We ran r2SCAN on KNaGa2H8 (space group R-3m) and found that its nearest neighbours (Ga–H) is 1.58 Å, its nearest neighbours (Na–H) is 2.38 Å and its nearest neighbours (K–H) is 2.83 Å.
When MoCo2Zn2 (space group Cmmm) is calculated with r2SCAN, the formation energy is 0.08 eV/atom.